DFT results

Electrons in DySBr in Pmmn was studied in r2SCAN + SOC, where its highest power factor normalised by the relaxation time at 300 K equals 21 ×10¹⁰ W/(m K² s), its highest power factor normalised by the relaxation time at 600 K equals 56 ×10¹⁰ W/(m K² s) and its highest power factor normalised by the relaxation time at 900 K equals 85 ×10¹⁰ W/(m K² s). Conduction electrons in orthorhombic Sr₂MgWN₄ in Pmmn was studied in r2SCAN + SOC, where its highest power factor normalised by the relaxation time at 300 K equals 6.8 ×10¹⁰ W/(m K² s), its highest power factor normalised by the relaxation time at 600 K equals 16 ×10¹⁰ W/(m K² s) and its highest power factor normalised by the relaxation time at 900 K equals 26 ×10¹⁰ W/(m K² s). Conduction electrons in NbS₃-I in P1̄ was studied in HSE06 + SOC, where its maximum S²σ/τ at 300 K for abs(S) ≥ 100 μV/K equals 8.2 ×10¹⁰ W/(m K² s). Holes in Ag2Ga2TeS3 in C2 was studied in r2SCAN + SOC, where its highest power factor normalised by the relaxation time at 300 K equals 17 ×10¹⁰ W/(m K² s), its highest power factor normalised by the relaxation time at 600 K equals 28 ×10¹⁰ W/(m K² s) and its highest power factor normalised by the relaxation time at 900 K equals 31 ×10¹⁰ W/(m K² s). Within r2SCAN + SOC, holes in tetragonal Rb₂TeBr₆ is found to have a highest power factor normalised by the relaxation time at 300 K of 17 ×10¹⁰ W/(m K² s), a highest power factor normalised by the relaxation time at 600 K of 24 ×10¹⁰ W/(m K² s) and a highest power factor normalised by the relaxation time at 900 K of 24 ×10¹⁰ W/(m K² s). Conduction electrons in trigonal Ba₃Ir₂H₁₂ in P3̄m1 was studied in r2SCAN + SOC, where its highest power factor normalised by the relaxation time at 300 K equals 21 ×10¹⁰ W/(m K² s), its highest power factor normalised by the relaxation time at 600 K equals 36 ×10¹⁰ W/(m K² s) and its highest power factor normalised by the relaxation time at 900 K equals 41 ×10¹⁰ W/(m K² s). Within r2SCAN + SOC, holes in Ba3Co(CN)3 in P63/m (remark: The undoped crystal's own electrons and holes change the coefficient by 10 μV/K or more up to 10¹⁸ per cm³ at 600 K and up to 10¹⁹ at 900 K, and the second set's often at heavier doping and lower temperature too. Those values hang on the gap, and on giving electrons and holes the same relaxation time. r2SCAN usually makes a gap too narrow. HSE06 gives these bands a gap of 1.18 eV) is found to have a highest power factor normalised by the relaxation time at 300 K of 18 ×10¹⁰ W/(m K² s), a highest power factor normalised by the relaxation time at 600 K of 28 ×10¹⁰ W/(m K² s) and a highest power factor normalised by the relaxation time at 900 K of 32 ×10¹⁰ W/(m K² s). Conduction electrons in cubic SrY₂O₄ in Fd3̄m was studied in r2SCAN + SOC, where its maximum S²σ/τ at 300 K for abs(S) ≥ 100 μV/K equals 2.8 ×10¹⁰ W/(m K² s), its maximum S²σ/τ at 600 K for abs(S) ≥ 100 μV/K equals 8.4 ×10¹⁰ W/(m K² s) and its maximum S²σ/τ at 900 K for abs(S) ≥ 100 μV/K equals 33 ×10¹⁰ W/(m K² s). Within r2SCAN + SOC, holes in cubic Pb₇SnTe₈ in Fm3̄m (remark: The undoped crystal's own electrons and holes change the coefficient by 10 μV/K or more up to 10¹⁹ per cm³ at 300 K, up to 10¹⁹ at 600 K and up to 10²⁰ at 900 K, and the second set's often at heavier doping and lower temperature too. Those values, of which some even have their sign reversed, hang on the overlap, and on giving electrons and holes the same relaxation time. r2SCAN can close a real gap. HSE06 gives these bands no gap) is found to have a highest power factor normalised by the relaxation time at 300 K of 51 ×10¹⁰ W/(m K² s), a highest power factor normalised by the relaxation time at 600 K of 81 ×10¹⁰ W/(m K² s) and a highest power factor normalised by the relaxation time at 900 K of 95 ×10¹⁰ W/(m K² s). Holes in orthorhombic Ag₂SnTeS₂ in Imm2 was studied in r2SCAN + SOC (remark: The undoped crystal's own electrons and holes change the coefficient by 10 μV/K or more up to 10¹⁹ per cm³ at 600 K and up to 10¹⁹ at 900 K, and the second set's often at heavier doping and lower temperature too. Those values, of which some even have their sign reversed, hang on the gap, and on giving electrons and holes the same relaxation time. r2SCAN usually makes a gap too narrow. HSE06 gives these bands a gap of 0.94 eV), where its highest power factor normalised by the relaxation time at 300 K equals 8.3 ×10¹⁰ W/(m K² s), its highest power factor normalised by the relaxation time at 600 K equals 19 ×10¹⁰ W/(m K² s) and its highest power factor normalised by the relaxation time at 900 K equals 32 ×10¹⁰ W/(m K² s). Within HSE06 + SOC, conduction electrons in orthorhombic Ba₂ZnAs₂ in Ibam is found to have a highest power factor normalised by the relaxation time at 300 K of 8.7 ×10¹⁰ W/(m K² s), a highest power factor normalised by the relaxation time at 600 K of 30 ×10¹⁰ W/(m K² s) and a highest power factor normalised by the relaxation time at 900 K of 54 ×10¹⁰ W/(m K² s). Within r2SCAN + SOC, holes in orthorhombic Cu₂SO₄ in Fddd is found to have a highest power factor normalised by the relaxation time at 300 K of 19 ×10¹⁰ W/(m K² s), a highest power factor normalised by the relaxation time at 600 K of 29 ×10¹⁰ W/(m K² s) and a highest power factor normalised by the relaxation time at 900 K of 32 ×10¹⁰ W/(m K² s).